{"compound": "tetragonal Ti2RhPt", "space_group": "P4/mmm", "method": "DFT (r2SCAN)", "field gradient Vzz (Ti) [×10²¹ V/m²]": -0.61, "field gradient's asymmetry (Ti)": 0.84, "quadrupole coupling size (Ti) [MHz]": 3.64, "highest NQR line (Ti) [MHz]": 0.721, "field gradient Vzz (Rh) [×10²¹ V/m²]": 3.13, "field gradient's asymmetry (Rh)": 0.00}
{"compound": "tetragonal YRuGe", "space_group": "I4/mmm", "method": "DFT (r2SCAN)", "field gradient Vzz (Y) [×10²¹ V/m²]": -4.28, "field gradient's asymmetry (Y)": 0.00, "field gradient Vzz (Ru) [×10²¹ V/m²]": 4.48, "field gradient's asymmetry (Ru)": 0.02, "quadrupole coupling size (Ru) [MHz]": 49.9, "highest NQR line (Ru) [MHz]": 15.0}